Calculated properties

Task: estimate the PET-OMat-S (machine-learned potential) result for CuVO₃ (space group Cmcm).
Answer: minimum optical phonon frequency ω_min at the Γ point (imaginary modes negative) -488.9 cm-1

Q: What does MACE-MPA-0 (machine-learned potential) give for LiOsF₆ (space group P312)?
A: The minimum optical phonon frequency ω_min at the Γ point (imaginary modes negative) is 103.5 cm-1.

Q: What does DFT (PBEsol) give for Gd₃Pt₂AuIn₃ (space group P6̄2m)?
A: The minimum optical phonon frequency ω_min at the Γ point (imaginary modes negative) is 69.09 cm-1.

Q: What does r2SCAN meta-GGA give for Pt₃Cd (space group Pm3̄m) (biaxially strained by +0.8% in the (001) plane)?
A: The minimum optical phonon frequency ω_min at the Γ point (imaginary modes negative) is 106.0 cm-1.

Q: What does r²SCAN+D3(BJ)-ATM give for Li₄OBr₂ (space group I4/mmm)?
A: The minimum optical phonon frequency ω_min at the Γ point (imaginary modes negative) is 92.98 cm-1, the relative permittivity ε_r (electronic contribution, averaged over directions) is 3.268, the directionally averaged long-wavelength refractive index is 1.808 and the birefringence (n_e − n_o) is 0.001.

Q: What does PET-OMat-S (machine-learned potential) give for Ta₃NbNi₂ (space group Fmm2)?
A: The minimum optical phonon frequency ω_min at the Γ point (imaginary modes negative) is 94.81 cm-1.

Task: estimate the r2SCAN meta-GGA result for FePb (space group P6/mmm).
Answer: minimum optical phonon frequency ω_min at the Γ point (imaginary modes negative) 56.34 cm-1

Task: estimate the AM05 result for Sc2RuIn (space group P4/mmm) (at 1.5 GPa).
Answer: minimum optical phonon frequency ω_min at the Γ point (imaginary modes negative) 112.6 cm-1

Task: estimate the r2SCAN meta-GGA result for Zn₃Se₂Te (space group C222).
Answer: minimum optical phonon frequency ω_min at the Γ point (imaginary modes negative) 60.30 cm-1, isotropic average of the lattice thermal conductivity tensor at 300 K 10.98 W/m·K and average κ_L at 300 K (isotopically pure) 11.39 W/m·K

Q: What does PET-MAD-S 1.6 (machine-learned potential) give for PbBe₂ZnSe₄ (space group Pm)?
A: The minimum optical phonon frequency ω_min at the Γ point (imaginary modes negative) is 36.86 cm-1.

Task: estimate the HSE06 hybrid DFT result for CoCN₂ (cobalt carbodiimide) (space group P6₃/mmc) (biaxially strained by -2% in the (0001) plane).
Answer: minimum optical phonon frequency ω_min at the Γ point (imaginary modes negative) 81.80 cm-1

Q: What does DFT (PBEsol) give for La₄RuCu (space group Cmmm)?
A: The minimum optical phonon frequency ω_min at the Γ point (imaginary modes negative) is -28.33 cm-1.

Task: estimate the PET-OMat-S (machine-learned potential) result for Ca2Rh3 (space group Immm).
Answer: minimum optical phonon frequency ω_min at the Γ point (imaginary modes negative) 77.27 cm-1

Q: What does DFT-LDA give for CsCl-type RhIn (space group Pm3̄m) (biaxially strained by +0.8% in the (110) plane)?
A: The minimum optical phonon frequency ω_min at the Γ point (imaginary modes negative) is 171.3 cm-1.

Task: estimate the PET-MAD-S 1.6 (machine-learned potential) result for Zr8AgAuIn2 (space group C2/m) (+3% biaxial strain in the (001) plane).
Answer: minimum optical phonon frequency ω_min at the Γ point (imaginary modes negative) 41.55 cm-1

Q: What does DFT (PBEsol) give for Cs₂K₃NaH₄F₂ (space group C2) (biaxially strained by +1% in the (001) plane)?
A: The minimum optical phonon frequency ω_min at the Γ point (imaginary modes negative) is -53.01 cm-1, the relative permittivity ε_r (electronic contribution, averaged over directions) is 2.702 and the directionally averaged long-wavelength refractive index is 1.644.